crystal & space group & theory & result \\
\hline
SnAlTe & C2/m & HSE06+D3(BJ) & cell volume V (Z = 4) 371.3 Å³ \\
tantalum disilicide & Cmcm & PET-OMat-S (machine-learned potential) & unit cell volume (Z = 4) 180.5 Å³ \\
TaTi2Al4 & I4/mmm & r2SCAN & cell volume (Z = 2) 226.4 Å³ \\
ZrNiZnO5 & P4/nmm & r2SCAN+U & unit-cell volume (Z = 2) 217.3 Å³ \\